Simulation summary

| formula | functional | unit-cell volume [Å³] | number of formula units Z |
|---|---|---|---|
| chalcopyrite As₂CdSi | r²SCAN | 383.1 | 4 |